Simulation summary

When LaMg4Ga3 (P4/mmm) is calculated with r2SCAN meta-GGA, the ρa(300 K) is 13 μΩ-cm and the c-axis resistivity at room temperature is 25 μΩ-cm.